Computed values

Task: estimate the DFT (PBEsol) result for Y2Fe4Si3Ge (space group Amm2).
Answer: volume of the conventional unit cell 294.2 Å³ and number of atoms in the cell 20

Task: estimate the DFT (r2SCAN) result for Ir3Ni (space group R-3m) (remark: doubtful).
Answer: volume of the conventional unit cell (hexagonal axes) 161.4 Å³ and number of atoms in the cell 12

Q: What does DFT (PBEsol) give for MnFe8Pt3 (space group P2/m) (remark: not the ground state)?
A: The volume of the conventional unit cell is 149.4 Å³ and the number of atoms in the cell is 12.

Task: estimate the hybrid DFT (HSE06) result for Mg3ZnBi2Sb2N8 (space group P1).
Answer: volume of the conventional unit cell (16 atoms) 237.6 Å³ and volume per atom 14.85 Å³

Q: What does PET-OMat-S (machine-learned potential) give for La2CoCuSb4 (space group P-4m2)?
A: The volume of the conventional unit cell is 198.0 Å³ and the number of formula units Z is 1.

Q: What does DFT (r2SCAN) give for CeEu2Si4 (space group Immm)?
A: The volume of the conventional unit cell is 317.2 Å³ and the number of formula units Z is 2.

Task: estimate the SevenNet-0 (machine-learned potential) result for KSbO2 (space group R-3m).
Answer: volume of the conventional unit cell (hexagonal axes) 203.6 Å³ and number of atoms in the cell 12

Q: What does r2SCAN+rVV10 give for Na2Cu4S3 (space group P-31m)?
A: The volume of the conventional unit cell is 315.0 Å³ and the number of atoms in the cell is 18.

Task: estimate the rev-vdW-DF2 result for CaTiN2 (space group P4/nmm).
Answer: volume of the conventional unit cell 107.1 Å³ and number of atoms in the cell 8

Q: What does DFT (PBE) give for NaBaP (space group P-62m)?
A: The volume of the conventional unit cell is 257.9 Å³ and the number of formula units Z is 3.

Task: estimate the PET-OMat-S (machine-learned potential) result for Co2In3 (space group P-3m1).
Answer: volume of the conventional unit cell (Z = 1) 89.71 Å³ and volume per atom 17.94 Å³

Task: estimate the DFT (PBEsol) result for Li2SiS3 (space group Cc).
Answer: volume of the conventional unit cell (Z = 4) 459.0 Å³

Task: estimate the DFT (PBEsol) result for Zr3NbZn2 (space group P4/mmm).
Answer: volume of the conventional unit cell (Z = 1) 111.0 Å³

Task: estimate the DFT (PBEsol) result for Ni2C (space group I4/mcm).
Answer: volume of the conventional unit cell (Z = 4) 101.4 Å³

Task: estimate the DFT (PBEsol) result for Ti2NiAl5 (space group P2).
Answer: volume of the conventional unit cell (8 atoms) 120.3 Å³

Q: What does r2SCAN+rVV10 give for TlS (space group R-3m)?
A: The volume of the conventional unit cell (hexagonal axes) is 296.5 Å³ and the number of formula units Z is 6.